Simulation summary

formula	space group	method	result
NaCa3MnO5	C2/m	r²SCAN+U	cell volume V (40 atoms) 507.2 Å³
MgBr2	P42/mnm	PET-MAD-S 1.6+D3(BJ) (machine-learned potential)	cell volume V (6 atoms) 156.8 Å³
GaBr	C2/m	rVV10	cell volume V 257.4 Å³; number of formula units Z 4; volume per atom 32.17 Å³
CaCd2P2	P-3m1	r²SCAN	cell volume V 112.2 Å³; number of formula units Z 1; volume per atom 22.43 Å³